1. RbLa2Ti2TaO10 (#14): r²SCAN magnetic moment per formula unit 0.00 μB
2. Ta2PdB2 (P4/mbm): GGA-PBE magnetic moment per formula unit 0.00 μB
3. MoAu4 (#12): WC magnetic moment per formula unit 0.00 μB
4. NaFe4Au3O12 (#9): r²SCAN magnetic moment per formula unit 0.00 μB